Simulation summary

Compound  Symmetry  Functional  Result
SrAgO2  P4/mmm  GGA-PBEsol  unit-cell volume (Z = 1) 58.20 Å³; volume per atom 14.55 Å³
Nb2SeS3  P-3m1  r²SCAN  unit-cell volume 253.7 Å³; number of formula units Z 2
PuMn2Si2  I4/mmm  GGA-PBEsol  unit-cell volume 149.9 Å³; number of formula units Z 2
TiCu2Al3  Pm  PET-MAD-S 1.6 (machine-learned potential)  unit-cell volume (6 atoms) 85.36 Å³
RuCuAl  F-43m  vdW-DF2  unit-cell volume (12 atoms) 199.0 Å³; volume per atom 16.58 Å³
CaCd3O4  Pmmm  MACE-MPA-0 (machine-learned potential)  unit-cell volume 109.6 Å³; number of formula units Z 1; volume per atom 13.71 Å³
MnAuNbS4  Imma  r2SCAN+rVV10  unit-cell volume 551.9 Å³; number of formula units Z 4
Mg2GeO4  Fd-3m  GGA-PBEsol  unit-cell volume (56 atoms) 563.7 Å³